First-principles data

Q: What does PET-OMAD-S (machine-learned potential) give for YScInN3 (space group Imm2)?
A: The unit-cell volume (12 atoms) is 152.3 Å³.

Q: What does HISS give for NbWRh2Ni4 (space group Cmmm)?
A: The unit-cell volume (16 atoms) is 199.2 Å³.

Q: What does GGA-PBE give for In2 O4 Zn1 (space group R3m)?
A: The cell volume (hexagonal axes, 21 atoms) is 286.1 Å³.

Q: What does r²SCAN give for Ca2 Hf1 O6 Zr1 (space group Fm-3m)?
A: The unit cell volume is 550.1 Å³ and the number of formula units Z is 4.

Q: What does PET-OMat-S (machine-learned potential) give for C1 Si7 (space group Amm2)?
A: The unit cell volume is 281.4 Å³ and the number of atoms in the cell is 16.

Q: What does r²SCAN give for Mg2Cu3Ge (space group R-3m)?
A: The unit cell volume (hexagonal axes, 18 atoms) is 261.5 Å³ and the volume per atom is 14.53 Å³.

Q: What does r²SCAN give for F6 Sn1 Zn1 (space group R-3)?
A: The cell volume V (hexagonal axes, 24 atoms) is 318.5 Å³ and the volume per atom is 13.27 Å³.

Q: What does r2SCAN+D3(BJ) give for C4H4O2 (space group P2_1)?
A: The volume of the conventional unit cell is 195.1 Å³ and the number of atoms in the cell is 20.